Simulation summary

LDA predicts that a 2D sheet of rhombohedral germanium(II) selenide (R3m, rhombohedral) (3 layers thick) has an energy of cleavage of 1.01 J/m².
PET-OMat-S+D3(BJ) (machine-learned potential) gives a 2D sheet of In<sub>2</sub>TeSe (Cm, monoclinic) (2 layers thick) an energy of cleavage of 0.31 J/m².